Computed values

K$_{3}$U$_{2}$NpO$_{9}$ in P-3m1; r2SCAN+U; E_above_hull 15 meV/atom; calculated density 6.79 g/cc
Mg$_{3}$SeS$_{2}$ in Cc; r2SCAN; E_above_hull 27 meV/atom; cohesive energy 3.84 eV per atom; calculated density 2.51 g/cc
Ba2Ir in C2/m; r2SCAN+rVV10; E_above_hull 84 meV/atom; cohesive energy 4.16 eV per atom; calculated density 6.50 g/cc; formation energy per atom including spin-orbit coupling -0.120 eV per atom
barium zirconium sulfide in Cc; r2SCAN+rVV10; E_above_hull 66 meV/atom; cohesive energy 5.58 eV per atom; calculated density 4.22 g/cc
K$_{2}$LiFeH$_{6}$ in P-3m1; r2SCAN; E_above_hull 0.0 meV/atom; cohesive energy 2.48 eV per atom; calculated density 1.87 g/cc
BaCmAgPo$_{3}$ in Cmcm; r2SCAN+rVV10; E_above_hull 0.0 meV/atom; cohesive energy 3.99 eV per atom; calculated density 8.90 g/cc; total magnetic moment 0.00 μB per formula unit; formation energy per atom including spin-orbit coupling -1.078 eV per atom
NaCoBr3 in Ama2; r2SCAN+U+rVV10; E_above_hull 58 meV/atom; calculated density 3.52 g/cc
CuIn3P2S2 in P-4m2; r2SCAN; E_above_hull 15 meV/atom; cohesive energy 3.47 eV per atom; calculated density 4.73 g/cc
Tl$_{2}$Ra$_{2}$Ca$_{3}$Cu$_{4}$O$_{12}$ in I4/mmm; r2SCAN+U (remark: One compound that might be among its lowest competing phases, Tl7Ra8Ca8Cu12O39 (structure by analogy, space group I4/mmm, with 74 atoms in its primitive cell), went uncalculated, so the energy above the hull may be too low); E_above_hull 16 meV/atom
Ba$_{10}$(PO$_{4}$)$_{6}$S in P-3; r2SCAN; E_above_hull 11 meV/atom; cohesive energy 5.83 eV per atom; calculated density 4.68 g/cc
K$_{2}$PbI$_{2}$F$_{2}$ in I4/mmm; r2SCAN+rVV10; E_above_hull 99 meV/atom; cohesive energy 3.38 eV per atom; calculated density 4.57 g/cc; formation energy per atom including spin-orbit coupling -1.954 eV per atom
Li$_{3}$Pa$_{2}$PuTe$_{6}$ in C2/m; r2SCAN+rVV10; E_above_hull 31 meV/atom; cohesive energy 4.24 eV per atom; calculated density 7.17 g/cc